Simulation summary

Task: estimate the DFT-r2SCAN result for tetragonal Ca2Rh4GaGe3 (P-4m2) (remark: metallic, and in good metals electrons carry most of the heat).
Answer: bulk over shear modulus 3.33, longitudinal sound speed 4.94 km/s, transverse sound speed 2.29 km/s, mean sound speed 2.58 km/s, Debye temperature 294 K and minimum lattice thermal conductivity 0.78 W/(m K)